Formula & Space group & Theory & Permittivity at 633 nm (ε1) & Permittivity at 633 nm (ε2) \\
\hline
GaNiZr4 & I422, no. 97 & DFT (r2SCAN) & -5.3 & 17 \\
In2Ca3Si4 & C2/m, no. 12 & DFT (r2SCAN) & 10 & 25 \\